Calculated properties

According to r2SCAN meta-GGA, Al₆C₃N₂ (space group R-3m, No. 166) has an electronic dielectric permittivity εel (r2SCAN meta-GGA) of 6.07.
At the r2SCAN meta-GGA level, PdAgRbSe₂ (space group P2₁/m, No. 11) shows an electronic dielectric permittivity εel (r2SCAN meta-GGA) of 9.07.